DFT results

| Compound | Symmetry | System | Functional | Result | measured |
|---|---|---|---|---|---|
| Hg6TaTe4F9 | P3m1 | - | r2SCAN with independent particles and HSE06's gap | electronic permittivity by independent particles 5.15; Abbe number 6.8; spread of the onset of absorption between polarisations 0.01 eV; limiting solar efficiency of a film 500 nm thick 5.2 %; absorption coefficient at 589 nm 0.00 per μm | - |
| Ta6TiW | R3m, #160 | - | PBEsol with the coupling to phonons | Sommerfeld coefficient γ 45.10 mJ/(mol K²) | - |
| hcp Cd | P63/mmc | - | DFT-r2SCAN | density of states within about 0.2 eV of the Fermi level 0.264 states/eV per atom; mean Fermi velocity 12.39 10⁵ m/s | - |
| 2H-stannic sulfide | P-3m1, #164 | ε_biax = -0.8% in the (0001) plane | PBE+D3 | energy relative to the unstrained cell 1.325 meV/atom; mean in-plane stress, positive in tension -1.141 GPa | - |
| YP8I3 | P-1 | - | r2SCAN+rVV10 | magnetic moment 0.00 μB/atom | - |
| BaPdSi2 | P4/nmm, #129 | - | DFT-r2SCAN | magnetic moment 0.00 μB/atom | - |
| Be2C2Cr | P63/mmc, #194 | - | DFT-r2SCAN | shear modulus 208 GPa; Young's modulus 468 GPa | - |
| La5Se8Tl | I-4, #82 | - | r2SCAN+rVV10 | density 6.69 g/cm³; energy above competing phases -10 meV/atom; cohesive energy 5.39 eV/atom | La5Se8Tl (Th3P4 type, I-43d): density = 6.64 g/cm³ (X-ray) |